At the PBEsol level, FrRb2TaTe4 in I-42m shows a volume of the unit cell of 700.2 Å³ and a number of formula units Z of 2.

According to vdW-DF2, IrGe in Pnma has a volume of the unit cell of 144.0 Å³ and a number of formula units Z of 4.

According to BLYP, FePd2Ni in I4/mmm has a volume of the unit cell (Z = 2) of 114.6 Å³.

According to r²SCAN, Ba3NiFe2O9 in P63mc has a volume of the unit cell of 375.9 Å³ and a number of atoms in the cell of 30.

According to MACE-MPA-0 (machine-learned potential), Ba2SrTi3O9 in Pm has a volume of the unit cell (15 atoms) of 196.3 Å³.

At the BLYP level, CsAgCdSe2 in I-4m2 shows a volume of the unit cell of 330.0 Å³, a number of atoms in the cell of 10 and a volume per atom of 33.00 Å³.

According to PET-MAD-S 1.6 (machine-learned potential), In2Ga3BN6 in Pmm2 has a volume of the unit cell of 139.0 Å³ and a number of atoms in the cell of 12.

According to r2SCAN+D3(BJ), Ta2ReS2Se4 in P3m1 has a volume of the unit cell of 192.4 Å³ and a number of atoms in the cell of 9.